compound  symmetry  functional  result
W-Ir compound WIr4  I4/m, tetragonal  r2SCAN+rVV10  cell volume 143.5 Å³; number of atoms in the cell 10
srebrodolskite (dicalcium ferrite)  -  r²SCAN  volume of the unit cell 443.9 Å³; number of formula units Z 4